Calculated properties

Y3TlZn2 (space group #164) | DFT (LDA) | cell volume (6 atoms): 135.5 Å³
TaW3Se8 (space group Pmm2) | r2SCAN+D3(BJ) | cell volume: 250.4 Å³ | number of atoms in the cell: 12
ZrVSi (space group P4/nmm) | SCAN | cell volume: 97.49 Å³ | number of atoms in the cell: 6 | volume per atom: 16.25 Å³
Zr4HfSe10 (space group Immm) | DFT-PBEsol | cell volume: 687.1 Å³ | number of formula units Z: 2
Hf2Ta2CN2 (space group #44) | DFT-r2SCAN | cell volume: 177.9 Å³ | number of formula units Z: 2
La2FeAlC (space group #123) | DFT-HSE06 (remark: doubtful) | cell volume (Z = 1): 113.8 Å³
ScZrIr2 (space group #225) | SevenNet-l3i5 (machine-learned potential) | cell volume: 280.9 Å³ | number of atoms in the cell: 16
LaLuScAu3 (space group #139) | DFT-HSE06 | cell volume (Z = 4): 542.2 Å³